Q: What does r²SCAN give for IrSi4P4 (P1)?
A: The real part of the dielectric constant at a wavelength of 633 nm is 7.5 and the imaginary part of the relative permittivity at 633 nm is 2.1.

Task: estimate the r2SCAN+rVV10 result for LaPdBi2 (P4/nmm).
Answer: electric field gradient (EFG) Vzz at lanthanum nuclei -2.73 ×10²¹ V/m², La quadrupolar asymmetry parameter ηQ 0.00, La quadrupolar coupling magnitude 13.6 MHz, highest nuclear quadrupole resonance frequency of lanthanum 2.92 MHz, electric field gradient (EFG) Vzz at palladium nuclei 2.66 ×10²¹ V/m² and Pd quadrupolar asymmetry parameter ηQ 0.00

Q: What does r²SCAN give for Ag2ZnGeS4 (Pmn21)?
A: The E_f is -0.5 eV per atom.
Experiment gives Ag2ZnGeS4 (phase not stated) a formation enthalpy of -449.2 kJ/mol (298.15 K, from equilibrium with GeS, GeS2 and ZnS, extrapolated from about 500 K, EMF of galvanic cells).

Q: What does r²SCAN give for CsSc5S8 (C2/m) (600 K)?
A: The third-order anharmonic force in classically sampled thermal configurations as a percent of the harmonic force is 26, the percentage of the inverse lifetime of heat-carrying phonons due to four-phonon collisions is 16 and the wave-like tunneling share of κL in percent is 19.